Computed values

rhombohedral In₃Al₂P₄Bi (R3m)
functional: PBEsol
lowest optical phonon at the zone centre (negative if imaginary): 30.56 cm⁻¹
mean lattice thermal conductivity at 300 K: 14.47 W/(m K)
lattice thermal conductivity across the c axis at 300 K: 17.92 W/(m K)
mean lattice thermal conductivity at 300 K with a single isotope of each element: 14.51 W/(m K)

monoclinic In₃PS₃ (Cm), at the lattice parameters of In₃AsS₃
functional: PBEsol
lowest optical phonon at the zone centre (negative if imaginary): 38.90 cm⁻¹

orthorhombic Ta₃Ru₄Cu (Pmmm)
functional: MACE-MPA-0 (machine-learned potential)
lowest optical phonon at the zone centre (negative if imaginary): 82.87 cm⁻¹

cubic ScPtCuGa (F4̄3m)
functional: PET-OMat-S (machine-learned potential)
lowest optical phonon at the zone centre (negative if imaginary): 72.63 cm⁻¹